## B2 AuEr
r²SCAN+D3 results
E_f: -0.96 eV atom⁻¹

## triclinic C10H10O4Te2 (space group P-1), P = 0.5 GPa
r²SCAN+D4+SOC results
electron effective mass m*: 1.38 mₑ